{"formula": "monoclinic SrB₂S₄", "sg": "P2₁/c", "case": "Sr vacancy defect, at the allowed chemical potentials that minimize its formation energy", "xc": "r2SCAN with HSE06 band edges", "formation energy at the VBM for charge state +2 [eV]": 0.85, "formation energy at the VBM for charge state +1 [eV]": 1.70, "formation energy at the VBM for charge state 0 [eV]": 1.88, "formation energy at the VBM for charge state -1 [eV]": 2.62, "formation energy at the VBM for charge state -2 [eV]": 3.71}
{"formula": "NbP2S6", "sg": "P1", "xc": "r2SCAN+rVV10", "zz component of the Nb electric-field-gradient tensor in its principal axis system [×10²¹ V/m²]": 8.57, "Nb-site field-gradient asymmetry parameter": 0.27, "Nb quadrupolar coupling magnitude [MHz]": 66.3, "highest Nb NQR frequency [MHz]": 11.0}
{"formula": "Zn2SiO4-V", "sg": "Imma", "case": "Ag substituting for Zn (site 2 of 3), 1 in 8", "xc": "AM05", "cell spin magnetic moment [μ_B]": 1, "maximum local spin moment [μ_B]": 0.425}
{"formula": "tetragonal In₂BaSe₄", "sg": "I422", "xc": "r2SCAN+rVV10", "formation enthalpy [eV/atom]": -1.22}
{"formula": "cubic barium boride (BaB₆)", "sg": "Pm3̄m", "xc": "r2SCAN", "bulk modulus K [GPa]": 150}
{"formula": "tetragonal Ni₉FeV₂", "sg": "P4/mmm", "xc": "r2SCAN + SOC", "theoretical limit of the magnetic energy product (BH)_max [kJ/m³]": 61, "μ₀M_spin [T]": 0.55}
{"formula": "Al2Rh", "sg": "Pmmm", "xc": "PBEsol+DMFT", "largest persistent d-electron local moment in the paramagnet [μ_B]": 0.019, "maximum instantaneous local moment of a d shell [μ_B]": 1.111, "quasiparticle mass enhancement factor m*/mb": 1.047}
{"formula": "NbCrCo", "sg": "Amm2", "xc": "PBEsol+DMFT at 600 K with a fixed double counting", "minimum of the magnetic-ion character at the VBM and at the CBM (DMFT, 0 if gapless or if the gap is set by a wide band) [%]": 0.00, "average long-lived magnetic moment of the Cr atoms from DMFT [μ_B]": 0.32}
{"formula": "monoclinic Au₄MnHf", "sg": "C2/m", "xc": "SevenNet-l3i5 (machine-learned potential)", "remark": "without LO-TO splitting", "highest phonon wavenumber at q = 0 (without LO–TO splitting) [cm⁻¹]": 175}
{"formula": "rhombohedral CoSr₄O₆", "sg": "R3̄c", "xc": "r2SCAN+U", "me* (DOS) [m₀]": 3.6, "NC (300 K) [cm^-3]": 1.7e+20, "energy distance to the next-lowest conduction band with the same spin orientation [eV]": 0.00, "spin splitting between the conduction band edges [eV]": 0.31, "mh [m₀]": 2.6, "effective hole mass for density of states calculations [m₀]": 1.6}
{"formula": "hexagonal AgMg₃", "sg": "P6₃cm", "xc": "r2SCAN", "intraband plasma frequency [eV]": 5.75, "r.m.s. Fermi speed [×10⁵ m/s]": 9.52, "product of electrical resistivity ρ and carrier mean free path λ [×10⁻¹⁶ Ω m²]": 15.0, "minimum plasma frequency [eV]": 5.17, "maximum Drude plasma frequency [eV]": 6.01, "ρλ product along the best axis [×10⁻¹⁶ Ω m²]": 14.2}
{"formula": "GaCrVO6", "sg": "P42nm", "xc": "r2SCAN+U", "E_hull [meV atom⁻¹]": 89, "ρ_calc [g/cm^3]": 5.13}
{"formula": "orthorhombic SnPtSe", "sg": "Pca2₁", "case": "Se-site P", "xc": "HSE06", "charge-state transition level (0/-1) referenced to the VBM [eV]": 0.00, "charge-state transition level (0/-1) under the CBM [eV]": 0.64}
{"formula": "Mg3PdGa12", "sg": "P4/mmm", "xc": "r2SCAN", "orbital-resolved DOS at EF for Pd 4d (eV⁻¹ per Pd atom)": 0.29, "orbital-resolved DOS at EF for Ga 4s (eV⁻¹ per Ga atom)": 0.14, "orbital-resolved DOS at EF for Ga 4p (eV⁻¹ per Ga atom)": 0.30}
{"formula": "tetragonal Cs₂Sr₂PBi", "sg": "P4mm", "case": "(100)-plane biaxial strain: +3%", "xc": "PBEsol", "lowest q = 0 optical phonon frequency ν_opt (minus sign if imaginary) [cm⁻¹]": 17.96}
{"formula": "triclinic SrMgFeP₂O₈", "sg": "P1̄", "xc": "HSE06", "theoretical energy band gap [eV]": 4.02}
{"formula": "tetragonal Ir₂DySi₂ (1 0 0)", "sg": "I4/mmm", "case": "slab thickness = 8.1 Å", "xc": "PBEsol", "theoretical energy band gap [eV]": 0.00}
{"formula": "MgZn7O8", "sg": "Cm", "xc": "PBEsol", "mean atomic volume [Å³/atom]": 11.9}
{"formula": "orthorhombic NiCu₂S₄", "sg": "Imma", "xc": "r2SCAN", "number of electrons in occupied 3d states per Cu atom": 9.5, "occupied Cu 3d band center relative to the Fermi level [eV]": -3.17, "number of electrons in occupied 3d states per Ni atom": 8.5, "occupied Ni 3d band center relative to the Fermi level [eV]": -3.10, "number of electrons in occupied 3p states per S atom": 4.6, "occupied S 3p band center relative to the Fermi level [eV]": -3.88}
{"formula": "tetragonal AlMo₂Sc", "sg": "P4mm", "xc": "r2SCAN", "zz component of the Sc electric-field-gradient tensor in its principal axis system [×10²¹ V/m²]": -0.87, "Sc-site field-gradient asymmetry parameter": 0.00, "Sc quadrupolar coupling magnitude [MHz]": 4.63, "highest Sc NQR frequency [MHz]": 0.991, "zz component of the Al electric-field-gradient tensor in its principal axis system [×10²¹ V/m²]": -0.71, "Al-site field-gradient asymmetry parameter": 0.00}
{"formula": "monoclinic Ga₂Ni₃Ba", "sg": "C2/m", "xc": "r2SCAN", "zz component of the Ba electric-field-gradient tensor in its principal axis system [×10²¹ V/m²]": -12.7, "Ba-site field-gradient asymmetry parameter": 0.33, "Ba quadrupolar coupling magnitude [MHz]": 72.4, "highest Ba NQR frequency [MHz]": 36.8}
{"formula": "LiBr(100)/RbF(100) stack", "xc": "r2SCAN+rVV10", "separation work [J m-2]": 0.257, "shortest nearest-neighbor distance across the interface [angstrom]": 3.21, "interface dipole [eV]": 1.39}
{"formula": "tetragonal Cu₂BiAgF₈", "sg": "I422", "xc": "r2SCAN", "unsigned on-site spin magnetic moment (Cu, w/ SOC) [μ_B]": 0.75}
{"formula": "monoclinic diarsenic triselenide (As₂Se₃)", "sg": "C2/m", "case": "-1.5% strain applied along the [010] axis", "xc": "r2SCAN+D3(BJ)", "lowest q = 0 optical phonon frequency ν_opt (minus sign if imaginary) [cm⁻¹]": 44.12}
{"formula": "Sc4SeS5", "sg": "C2/m", "case": "Se vacancy", "xc": "r2SCAN with HSE06 band edges", "remark": "further charges may be stable", "charge-state transition level (+2/+1) referenced to the VBM [eV]": 0.92, "charge-state transition level (+2/+1) under the CBM [eV]": 0.07, "charge-state transition level (+1/0) referenced to the VBM [eV]": 0.97, "charge-state transition level (+1/0) under the CBM [eV]": 0.02}
{"formula": "monoclinic CuRh₂Y₂", "sg": "C2/c", "xc": "r2SCAN", "number of electrons in occupied 4d states per Y atom": 2.0, "occupied Y 4d band center relative to the Fermi level [eV]": -2.40, "number of electrons in occupied 4d states per Rh atom": 8.5, "occupied Rh 4d band center relative to the Fermi level [eV]": -2.32, "number of electrons in occupied 3d states per Cu atom": 9.7, "occupied Cu 3d band center relative to the Fermi level [eV]": -2.86}
{"formula": "orthorhombic SnInSc", "sg": "Cmcm", "case": "Mössbauer signal from 119Sn nuclei", "xc": "r2SCAN", "chemical isomer shift of tin relative to SnO₂ or CaSnO₃ [mm/s]": 2.07, "Sn quadrupole splitting [mm/s]": -1.67, "zz component of the Sn electric-field-gradient tensor in its principal axis system [×10²¹ V/m²]": 19.0, "Sn-site field-gradient asymmetry parameter": 0.62}
{"formula": "hexagonal cadmium(II) selenide", "xc": "HSE06", "formation enthalpy [eV/atom]": -0.76, "expt.": "formation enthalpy -136.6 kJ/mol (α, 298.15 K, emf)"}
{"formula": "trigonal Bi₂NdLi₃ (0001)", "sg": "P3̄m1", "case": "half a plane of Li termination above Li and Bi", "xc": "r2SCAN", "specific surface energy [J m-2]": 0.46}
{"formula": "Ti4WIr3", "sg": "I4/mmm", "xc": "PET-OMat-S (machine-learned potential)", "lowest q = 0 optical phonon frequency ν_opt (minus sign if imaginary) [cm⁻¹]": 107.3}
{"formula": "tetragonal ordered In₀.₅Al₀.₅P", "sg": "P4̄m2", "xc": "r2SCAN", "axial strain εa (%) at a volume strain of 1%": 0.33, "Δc/c (%) per 1% ΔV/V": 0.34}
{"formula": "orthorhombic InAsSe₃", "sg": "Cmc2₁", "case": "In-site Mg, at the allowed chemical potentials that minimize its formation energy", "xc": "r2SCAN+rVV10 with HSE06 band edges", "formation energy at the VBM for charge state +1 [eV]": 1.24, "formation energy at the VBM for charge state 0 [eV]": 0.72, "formation energy at the VBM for charge state -1 [eV]": 0.73}